Calculated properties

| formula | space group | method | result |
|---|---|---|---|
| Ca2PN3 | Cmce | r2SCAN | unit-cell volume 601.4 Å³; number of atoms in the cell 48; volume per atom 12.53 Å³ |
| Co5 Fe1 Pd1 | R3m, no. 160 | MACE-MPA-0 (machine-learned potential) | unit-cell volume (hexagonal axes, 21 atoms) 250.1 Å³ |
| Pb15NiS48 | P1 | r2SCAN+rVV10 | unit-cell volume (64 atoms) 1630 Å³ |
| Be2Ge | Fm-3m | PBE | unit-cell volume 156.5 Å³; number of formula units Z 4; volume per atom 13.04 Å³ |
| Na1 Nb1 S2 | P6_3/mmc, no. 194 | PBE | unit-cell volume (Z = 2) 144.4 Å³ |
| Pb5 Si1 Sn2 | P3m1, no. 156 | PBEsol | unit-cell volume (Z = 1) 291.9 Å³ |
| wurtzite CdO | - | PBEsol | unit-cell volume 64.34 Å³; number of formula units Z 2 |
| LaAlO3 | R-3 | PET-MAD-S 1.6 (machine-learned potential) | unit-cell volume (hexagonal axes, 30 atoms) 372.1 Å³; volume per atom 12.40 Å³ |